Computed values

We ran r²SCAN on BeO (#58) and found that its total magnetic moment is 0.00 μB per formula unit.

When Ir4Ga8B (#142) is calculated with r²SCAN, the total magnetic moment is 0.00 μB per formula unit.

When ScNbMn2 (#123) is calculated with MGGAC (remark: another spin order may be lower), the total magnetic moment is 1.67 μB per formula unit.

We ran r²SCAN on TiNb2Ru3As3 (#44) and found that its total magnetic moment is 0.00 μB per formula unit.

When kesterite Li2CuPS4 is calculated with r²SCAN, the total magnetic moment is 0.00 μB per formula unit.

When LiBe2P2N5 (#36) is calculated with r²SCAN, the total magnetic moment is 0.00 μB per formula unit.

When CuPdCl4 (#12) is calculated with r²SCAN+U+rVV10, the total magnetic moment is 0.00 μB per formula unit.

When La2AlTe (#63) is calculated with r²SCAN (remark: the magnetic order is undecided), the total magnetic moment is 0.22 μB per formula unit.

When CoAsS6 (#173) is calculated with PBE, the total magnetic moment is 0.00 μB per formula unit.

We ran r²SCAN on Ti2Cr3Si (P63/mmc) and found that its total magnetic moment is 0.00 μB per formula unit.

When CoGaAl2O6 (#146) is calculated with r²SCAN+U, the total magnetic moment is 0.00 μB per formula unit.

We ran r²SCAN+rVV10 on CsRbBa2Sb2 (#31) and found that its total magnetic moment is 0.00 μB per formula unit.